Sr2CrO2Cl2 in I4/mmm, tetragonal | SevenNet-l3i5 (machine-learned potential) (remark: not the ground state) | cell volume V (14 atoms) 266.5 Å³
δ-AuSn in P6_3/mmc, hexagonal | HSE06 | volume of the conventional unit cell (Z = 2) 92.10 Å³